| formula | symmetry | system | theory | T_N (fit to magnetic configurations) [K] | observed |
|---|---|---|---|---|---|
| CoFe2O2F4 | P42/mnm | transition: Néel | r²SCAN+U fit to orders, Monte Carlo | 229 | - |
| Co2O(PO4) | P4122 | transition: Néel | r²SCAN+U fit to orders, Monte Carlo | 335 | - |
| MnO | Cmc21 | transition: Néel | r²SCAN+U fit to orders, Monte Carlo | 199 | MnO (Fm-3m): Néel temperature = 122 K (bulk) |
| Pt3VO8 | P2/m | transition: Néel | r²SCAN fit to orders, Monte Carlo | 27 | - |
| RbMnBr3 | Pm-3m | - | r²SCAN+U+rVV10 fit to orders, Monte Carlo | 79 | RbMnBr3 (CsNiCl3 type, P63/mmc): Néel temperature = 8.8 K |
| CaMoF6 | Fm-3m | transition: Néel | r²SCAN+U fit to orders, Monte Carlo | 3 | - |
| orthorhombic BiCrO3 | - | transition: Néel | r²SCAN fit to orders, Monte Carlo | 110 | BiCrO3 (perovskite): Néel temperature = 110 K |
| FeNbO4 | I41md | transition: Néel | r²SCAN fit to orders, Monte Carlo | 249 | FeNbO4 (monoclinic, P2/c): Néel temperature = 36.81 K (magnetisation) |